DFT results

Fe(OH)₃·H₂O [No. 146]
functional: r²SCAN+U+rVV10
volume of the unit cell (hexagonal axes, 90 atoms): 711.0 Å³
volume per atom: 7.900 Å³

Cu2HgGeS2Te2 [C2]
functional: optPBE-vdW
cell volume V: 404.2 Å³
number of formula units Z: 2

MnFe₃PdPt₅ [No. 25]
functional: PBEsol
remark: not the ground state
volume of the unit cell (10 atoms): 139.1 Å³

Cd₆SSe₄Te [No. 156]
functional: r2SCAN
unit cell volume (12 atoms): 351.2 Å³

CrSi₂ [No. 181]
functional: MS-PBEl
unit cell volume (9 atoms): 105.3 Å³

As₄Se₂S₃ [No. 15]
functional: rev-vdW-DF2
cell volume: 906.4 Å³
number of atoms in the cell: 36
volume per atom: 25.18 Å³

cubic BP
functional: LDA
unit cell volume: 90.71 Å³
number of atoms in the cell: 8
volume per atom: 11.34 Å³

Ba₂CoCuN₂ [No. 47]
functional: PET-OMat-S (machine-learned potential)
cell volume V (6 atoms): 116.6 Å³